Calculated properties

| Formula | Symmetry | Theory | Result |
|---|---|---|---|
| InAlSeS2 | Cmc21 | HSE | calculated bandgap in the monolayer limit 3.05 eV |
| VTe2 | P63/mmc | HSE | calculated bandgap in the monolayer limit 0.61 eV |
| Pb$_2$Sb$_2$Te$_5$ | P$\bar{3}$m1, trigonal | HSE | calculated bandgap in the monolayer limit 1.12 eV |
| MnCdI$_4$ | C2/m, monoclinic | HSE | calculated bandgap in the monolayer limit 2.96 eV |
| NbHSe$_2$ | R3m, rhombohedral | HSE | calculated bandgap in the monolayer limit 2.93 eV |
| Au$_2$Se | P4/nmm, tetragonal | HSE | calculated bandgap in the monolayer limit 1.22 eV |
| Ta$_2$MnS$_6$ | P$\bar{1}$, triclinic | r2SCAN+rVV10 | calculated bandgap in the monolayer limit 0.35 eV; calculated minimum direct band gap of the monolayer 0.47 eV; calculated E$_g$ (monolayer, with SOC) 0.35 eV |